| Crystal | Space group | Case | Method | Remark | Result |
|---|---|---|---|---|---|
| W2MoSe2S4 | P-6m2, No. 187 | samarium incorporated on the tungsten sublattice | r2SCAN+rVV10 with HSE06 band edges | further charges may be stable; 4f levels left out | (-1/0) charge transition level above the VBM 0.28 eV; (-1/0) charge transition level below the CBM 1.20 eV |
| EuNi5In | R-3m, No. 166 | - | r2SCAN meta-GGA | - | bulk resistivity times mean free path along the axis where the product is largest 23.2 ×10⁻¹⁶ Ω m²; current spin polarization -28 % |